DFT results

compound & space group & theory & compression modulus [GPa] \\
\hline
La$_{3}$OsO$_{7}$ & #63 & r2SCAN & 128 \\